[r²SCAN + SOC] Sn3TeSeS in P21/m, free holes (remark: The undoped crystal's own electrons and holes change the coefficient by 10 μV/K or more up to 10¹⁹ per cm³ at 600 K and up to 10¹⁹ at 900 K, and the second set's often at heavier doping and lower temperature too. Those values, of which some even have their sign reversed, hang on the gap, and on giving electrons and holes the same relaxation time. r2SCAN usually makes a gap too narrow. HSE06 gives these bands a gap of 0.54 eV): Seebeck coefficient at 300 K and a carrier concentration of 1e+18 cm⁻³ = 449 μV/K, Seebeck coefficient at 300 K and a carrier concentration of 1e+19 cm⁻³ = 260 μV/K, Seebeck coefficient at 300 K and a carrier concentration of 1e+20 cm⁻³ = 108 μV/K, Seebeck coefficient at 300 K and a carrier concentration of 1e+21 cm⁻³ = 32 μV/K
[r²SCAN+rVV10] Rb2ZrBr2Cl4 in I4/mmm: electron effective mass in the ab plane = 2.8 m_0, effective electron mass in the c direction = 1.2 m_0
[r2SCAN] MnFeRh6 in P4/mmm: principal component of the electric field gradient at the manganese site = -0.54 ×10²¹ V/m², EFG asymmetry (Mn) = 0.00, magnitude of the Mn quadrupole coupling constant = 4.28 MHz, highest Mn NQR frequency = 1.29 MHz, principal component of the electric field gradient at the iron site = -1.01 ×10²¹ V/m², EFG asymmetry (Fe) = 0.00
[r²SCAN+rVV10 with HSE06 band edges] tellurium(IV) oxide in C2/c, substitutional chromium on the tellurium site: luminescence band width at 300 K for capture of an electron by the defect with charge 0 = 0.71 eV